Calculations on Sr2CdGe2OS6 (space group P-421m) with vdW-DF2 yield a volume of the conventional unit cell of 627.4 Å³ and a number of formula units Z of 2.
With r2SCAN+rVV10, we obtain for Heusler BiPd<sub>2</sub>Y a volume of the unit cell of 322.6 Å³, a number of formula units Z of 4 and a volume per atom of 20.16 Å³.
Calculations on Al6P5As (space group P3m1) with PET-OMAD-S+D3(BJ) (machine-learned potential) yield a cell volume (Z = 1) of 243.9 Å³.
Calculations on cubic SnW<sub>3</sub> (space group Pm-3n, #223) with AM05 yield a unit cell volume of 130.1 Å³ and a number of atoms in the cell of 8.
Calculations on KZrAsO5 (space group C2/c) with GGA-PBEsol yield a cell volume (32 atoms) of 464.8 Å³.
With r²SCAN, we obtain for NaTiSe2 (space group I-4m2) a volume of the unit cell of 197.0 Å³ and a number of formula units Z of 2.
With r²SCAN, we obtain for monoclinic Pt<sub>3</sub>Ni<sub>2</sub>Li<sub>10</sub>Sb<sub>5</sub> (space group C2, #5) a conventional cell volume (Z = 2) of 602.8 Å³ and a volume per atom of 15.07 Å³.
With SevenNet-0 (machine-learned potential), we obtain for VB (space group Fm-3m) a volume of the unit cell of 73.93 Å³, a number of formula units Z of 4 and a volume per atom of 9.242 Å³.
With PET-OMAD-S (machine-learned potential), we obtain for Heusler Pd<sub>2</sub>LiGe a volume of the conventional unit cell of 213.8 Å³ and a number of formula units Z of 4.
Calculations on ZnCN2 (space group I-42d) with GGA-PBEsol yield a unit cell volume of 417.3 Å³ and a number of atoms in the cell of 32.
Calculations on tetragonal Pt<sub>3</sub>Rh (space group I4/mmm, #139) with r²SCAN yield a unit cell volume of 119.2 Å³ and a number of atoms in the cell of 8.
With HISS, we obtain for rhombohedral Mo<sub>2</sub>Ti<sub>3</sub> (space group R-3m, #166) a unit cell volume (hexagonal axes, Z = 3) of 241.8 Å³ and a volume per atom of 16.12 Å³.
Calculations on tetragonal Ga<sub>4</sub>Zn<sub>2</sub>ZrHf (space group I4/mmm, #139) with r²SCAN yield a volume of the conventional unit cell of 261.9 Å³, a number of formula units Z of 2 and a volume per atom of 16.37 Å³.
With r2SCAN+rVV10, we obtain for BaGeH (space group Cmcm) a cell volume (12 atoms) of 286.8 Å³.
With PBE+D3(BJ), we obtain for monoclinic Sb<sub>2</sub>S<sub>3</sub> (space group C2/m, #12) a unit cell volume of 474.2 Å³ and a number of formula units Z of 4.
Calculations on tetragonal Re<sub>4</sub>Si<sub>7</sub> (space group P-4c2, #116) with r²SCAN yield a unit-cell volume of 603.7 Å³, a number of atoms in the cell of 44 and a volume per atom of 13.72 Å³.
Calculations on hexagonal Cs<sub>3</sub>P (space group P6/mmm, #191) with r²SCAN yield a cell volume V (Z = 1) of 258.9 Å³.
With r²SCAN, we obtain for hexagonal-diamond Ge (space group P6<sub>3</sub>/mmc, #194) a volume of the conventional unit cell (4 atoms) of 91.19 Å³.
Calculations on Ba2AuSb (space group P4/mmm) with LDA yield a volume of the conventional unit cell of 129.9 Å³ and a number of atoms in the cell of 4.
Calculations on orthorhombic ordered BaYSb<sub>0.5</sub>As<sub>0.5</sub> (space group Cmcm, #63) with GGA-PBEsol yield a unit cell volume (24 atoms) of 771.9 Å³.
With r2SCAN+rVV10, we obtain for orthorhombic AlLiNa<sub>2</sub>P<sub>2</sub> (space group Cmce, #64) a cell volume of 890.9 Å³ and a number of formula units Z of 8.
Calculations on rhombohedral ZnPbTe<sub>2</sub> (space group R-3m, #166) with LDA yield a unit cell volume (hexagonal axes) of 322.1 Å³ and a number of atoms in the cell of 12.
With rSCAN, we obtain for trigonal ZnCaSSe (space group P3m1, #156) a conventional cell volume (8 atoms) of 212.4 Å³.
Calculations on NH4ZnBr3 (space group P1) with r2SCAN+rVV10 yield a volume of the conventional unit cell of 697.3 Å³, a number of atoms in the cell of 36 and a volume per atom of 19.37 Å³.